Formula & Symmetry & Method & Electron effective mass [m_e] \\
\hline
ordered HfPtS$_{1.5}$Se$_{2.5}$ & P3m1, no. 156 & GLLB-SC & 0.59 \\